Calculated properties

crystal, symmetry, case, functional, result
BaGe6, "Cmcm, orthorhombic", -, r²SCAN, superconducting gap Δ 0.40 meV; spread in the pairing gap Δ 36 %; London penetration length 57 nm; coherence length in the superconducting state 220 nm; phonon-enhanced Sommerfeld coefficient 9.6 mJ/(K² mol of formula units); DOS at EF summed over both spin channels 0.35 per eV per atom
Ca6SeTe5, "C2/m, monoclinic", -, vdW-DF3-opt2, computed minimum vertical band gap 2.260 eV
CaHfTi2O7, "P-1, triclinic", "Nb-on-Hf substitution (Nb_{Hf}), crystallographic site 2i, (x, y, z) = (0.5, 0.76, 0.97)", r2SCAN with HSE06 band edges, free-to-bound emission linewidth at 300 K (hole capture in charge state 0) 0.49 eV
TlPH2Se2, "C2/m, monoclinic", -, r2SCAN+rVV10, formation energy per atom -0.2 eV atom⁻¹
Ba(OH)Br·2H2O, "P4/nmm, tetragonal", -, r2SCAN with spin–orbit coupling, valence-band spin splitting 0.00 meV; spin-splitting parameter α of the valence band 0.00 eV Å; conduction-band spin splitting 0.00 meV; linear spin-splitting coefficient of the conduction band 0.00 eV Å
Pd5GeSb, "P4/mmm, tetragonal", -, r²SCAN, computed energy band gap 0.0 eV
Ru3IrGa4, "Im-3m, cubic", -, r²SCAN, formation energy per atom -0.4 eV atom⁻¹
C12H11NO7, "P-1, triclinic", -, r2SCAN+rVV10, "electron occupation of the 2p subshell per carbon atom 2.6; carbon 2p band centre (filled states only, valence band top at zero) -4.52 eV; electron occupation of the 1s subshell per hydrogen atom 0.7; hydrogen 1s band centre (filled states only, valence band top at zero) -4.90 eV; electron occupation of the 2p subshell per oxygen atom 4.4; oxygen 2p band centre (filled states only, valence band top at zero) -3.23 eV"
T′-lanthanum cuprate, "I4/mmm, tetragonal", -, r²SCAN, "constant-volume specific heat (Cv, 298 K) 0.368 kJ/(kg K)"
wolframite indium niobate, -, conduction electrons, r2SCAN with spin–orbit coupling, peak relaxation-time-normalized power factor at 300 K 19 ×10¹⁰ W/(m K² s); peak relaxation-time-normalized power factor at 600 K 36 ×10¹⁰ W/(m K² s); peak relaxation-time-normalized power factor at 900 K 46 ×10¹⁰ W/(m K² s)
NbMn3Pt12, "P4/mmm, tetragonal", -, r²SCAN, bulk modulus B 235 GPa
Y2Zn5Al, Cmcm, -, r²SCAN, width of the energy range where the principal components of Re ε differ in sign 0.00 eV; average imaginary part of the interband relative permittivity (800–2500 nm) 40